In [I4/mmm] was studied in DFT-PBEsol, where its conventional cell volume (2 atoms) equals 51.07 Å³.

tetragonal magnesium indium oxide [I4/mmm] was studied in DFT-PBE, where its conventional cell volume equals 168.0 Å³ and its number of formula units Z equals 2.

Within PET-OMat-S (machine-learned potential), ordered Hf0.5Zr0.5O2 [P-4m2] is found to have a conventional cell volume (6 atoms) of 68.40 Å³ and a volume per atom of 11.40 Å³.

rhombohedral Tl2Sr2U3O12 [R-3m] was studied in DFT-r2SCAN, where its conventional cell volume (hexagonal axes) equals 880.6 Å³, its number of formula units Z equals 3 and its volume per atom equals 15.45 Å³.

Li8InGa7Te16 [P1] was studied in r2SCAN+rVV10, where its conventional cell volume equals 959.0 Å³, its number of formula units Z equals 1 and its volume per atom equals 29.97 Å³.

Within rVV10, monoclinic C13H10N4O5 [C2] is found to have a conventional cell volume of 614.6 Å³, a number of formula units Z of 2 and a volume per atom of 9.603 Å³.

Pt2Al3 [C2/m] was studied in PET-OMat-S (machine-learned potential), where its conventional cell volume (Z = 2) equals 162.8 Å³.

Within r2SCAN+rVV10, trigonal C2H5N5 [P3_1] is found to have a conventional cell volume of 304.6 Å³, a number of formula units Z of 3 and a volume per atom of 8.460 Å³.